DFT results

Zn11SiSb9As in P1
functional: DFT-r2SCAN
unit cell volume (Z = 1): 512.4 Å³

Ru4GeSi in P4/mmm
functional: MACE-MPA-0 (machine-learned potential)
unit cell volume: 94.67 Å³
number of formula units Z: 1

Y3Cu4Sn4 in Immm
functional: r2SCAN+rVV10
unit cell volume (Z = 2): 446.8 Å³

MgBe2As2 in P-3m1
functional: DFT-PBEsol
unit cell volume (Z = 1): 78.67 Å³
volume per atom: 15.73 Å³

YCu4In in F-43m
functional: DFT-r2SCAN
unit cell volume (24 atoms): 371.0 Å³

InAl2P3 in Imm2
functional: DFT-PBEsol
unit cell volume: 263.2 Å³
number of formula units Z: 2

NKN in R3
functional: DFT-PBE
unit cell volume (hexagonal axes, 30 atoms): 392.6 Å³

K2TeSe3 in P21/c
functional: DFT-HSE06
unit cell volume: 914.1 Å³
number of formula units Z: 4

Ti3C in R-3c
functional: DFT-HSE06
unit cell volume (hexagonal axes): 340.0 Å³
number of atoms in the cell: 24
volume per atom: 14.17 Å³

TlNi2GeO3(AsO4) in R-3
functional: r2SCAN+U+rVV10
unit cell volume (hexagonal axes): 900.7 Å³
number of formula units Z: 6

Hg4Zn3Cd3S6Te4 in Cm
functional: Stillinger-Weber (force field)
unit cell volume: 1060 Å³
number of atoms in the cell: 40

Be2Ag4SiGeTe8 in Amm2
functional: BEEF-vdW
unit cell volume: 955.5 Å³
number of atoms in the cell: 32
volume per atom: 29.86 Å³

Mo3W in Fm-3m
functional: SOGGA
unit cell volume: 245.6 Å³
number of formula units Z: 4

ordered In1.5Al0.5S3 in R3
functional: DFT-r2SCAN
unit cell volume (hexagonal axes): 627.8 Å³
number of atoms in the cell: 30
volume per atom: 20.93 Å³

caesium iodide in Fm-3m
functional: MS0
unit cell volume: 478.7 Å³
number of formula units Z: 4

Li3Rh2In3 in R3m
functional: DFT-r2SCAN
unit cell volume (hexagonal axes): 391.0 Å³
number of formula units Z: 3
volume per atom: 16.29 Å³

NaLa6OsI12 in R-3
functional: r2SCAN+rVV10
unit cell volume (hexagonal axes): 2480 Å³
number of atoms in the cell: 60

Mg2BiCl in R3m
functional: DFT-PBE
unit cell volume (hexagonal axes): 334.0 Å³
number of atoms in the cell: 12
volume per atom: 27.83 Å³

LiMgNiIn in F-43m
functional: DFT-r2SCAN
unit cell volume: 249.4 Å³
number of formula units Z: 4

CdZnSSe in R3m
functional: DFT-PBEsol
unit cell volume (hexagonal axes): 281.3 Å³
number of formula units Z: 3
volume per atom: 23.44 Å³

Sr4PbO5 in I4
functional: SevenNet-l3i5 (machine-learned potential)
unit cell volume (20 atoms): 358.6 Å³
volume per atom: 17.93 Å³

Sr2EuAl in P4mm
functional: SevenNet-0 (machine-learned potential)
unit cell volume: 162.5 Å³
number of atoms in the cell: 4

alpha-cristobalite SiO2 in P41212
functional: Vashishta (force field)
unit cell volume (12 atoms): 162.5 Å³

Fr2UNpO6 in Fm-3m
functional: r2SCAN+U
unit cell volume: 686.8 Å³
number of formula units Z: 4
volume per atom: 17.17 Å³

InGaAlP3 in Imm2
functional: SevenNet-l3i5 (machine-learned potential)
unit cell volume: 271.8 Å³
number of atoms in the cell: 12
volume per atom: 22.65 Å³

CoNiCu3 in Cm
functional: EAM (force field)
unit cell volume (Z = 6): 345.6 Å³

LaY3Co2In2 in Cm
functional: DFT-PBEsol
unit cell volume (Z = 2): 376.5 Å³

lanthanum indium oxide in Imma
functional: DFT-HSE06
unit cell volume (20 atoms): 282.0 Å³

PdZnP in Pnma
functional: DFT-r2SCAN
unit cell volume: 181.9 Å³
number of atoms in the cell: 12
volume per atom: 15.16 Å³

Ca2In in Pnma
functional: DFT-PBEsol
unit cell volume (Z = 4): 370.1 Å³

Ba2Au2SnAs in P-6m2
functional: MACE-MPA-0 (machine-learned potential)
unit cell volume (6 atoms): 182.8 Å³

Zr6CoBi2 in P-62m
functional: DFT-r2SCAN
unit cell volume (Z = 1): 198.5 Å³
volume per atom: 22.05 Å³